Calculated properties

GGA-PBEsol predicts that triclinic Mg4Hg2Te3S3 (P1) has a cell volume of 337.9 Å³, a number of formula units Z of 1 and a volume per atom of 28.16 Å³.

vdW-DF3-opt2 predicts that orthorhombic WAlS4 (Cmmm) has a unit cell volume of 226.9 Å³ and a number of formula units Z of 2.

r²SCAN gives hexagonal HfCo2Ga3 (P6/mmm) a cell volume of 84.48 Å³ and a number of formula units Z of 1.

r²SCAN+D4 predicts that tetragonal LaSCl (P4/nmm) has a unit cell volume (6 atoms) of 162.9 Å³.

r²SCAN0+SOC gives monoclinic Na2CdSiSeTe3 (Cm) a cell volume V of 494.7 Å³, a number of formula units Z of 2 and a volume per atom of 30.92 Å³.

SevenNet-l3i5+D3(BJ) (machine-learned potential) gives monoclinic Bi2SeSTe (Cm) a volume of the unit cell (10 atoms) of 291.0 Å³.

SevenNet-0+D3(BJ) (machine-learned potential) predicts that GaB5N5As (P1) has a unit-cell volume (12 atoms) of 148.8 Å³ and a volume per atom of 12.40 Å³.

HSE predicts that monoclinic Ga3BN4 (Cc) has a conventional cell volume of 333.1 Å³ and a number of formula units Z of 4.